Calculated properties

ZrPd8Ga2 (C2/m) by DFT (r2SCAN) -> unit-cell volume (22 atoms) 336.6 Å³, volume per atom 15.30 Å³
Ti3Al2O (P4132) by r2SCAN+rVV10 -> cell volume V 324.5 Å³, number of formula units Z 4
BiHgOTe (C2) by MACE-MPA-0 (machine-learned potential) -> unit cell volume (16 atoms) 406.0 Å³
foordite SnNb2O6 by MACE-MPA-0 (machine-learned potential) -> volume of the conventional unit cell (Z = 4) 493.4 Å³
Zn2MnBa2P2O2 (I4/mmm) by PET-OMat-S (machine-learned potential) -> cell volume 346.7 Å³, number of atoms in the cell 18
MgAg2C2O6 (R-3) by rSCAN -> cell volume (hexagonal axes) 361.1 Å³, number of formula units Z 3
Ti4CN3 (Cmmm) by GFN1-xTB (tight binding) -> cell volume 149.8 Å³, number of atoms in the cell 16, volume per atom 9.363 Å³
YPtSb (F-43m) by DFT (r2SCAN) -> volume of the unit cell 285.5 Å³, number of formula units Z 4, volume per atom 23.79 Å³